formula, space group, theory, monolayer thickness t (top to bottom atomic plane) [Å], relaxation strain of the exfoliated layer [%], interlayer distance in the bulk crystal [Å], minimum interlayer atom–atom distance [Å]
rhombohedral P2S3Se3Sn, "R3, No. 146", r2SCAN+rVV10, 3.38, 0.2, 6.62, 3.74